formula	symmetry	theory	total magnetic moment per formula unit [μB]
hexagonal francium hydride	P6$_3$/mmc	r²SCAN	0.00